DFT results

r²SCAN gives monoclinic Ni2Ti6N [C2/m] a ρ × λ (worst axis) of 21.5 ×10⁻¹⁶ Ω m².